crystal	symmetry	method	result
BaCaBeN2	Cmcm	PET-OMAD-S (machine-learned potential)	cell volume (Z = 4) 345.5 Å³
SrPd2P2	P4/mmm	r2SCAN	unit-cell volume 89.34 Å³; number of formula units Z 1; volume per atom 17.87 Å³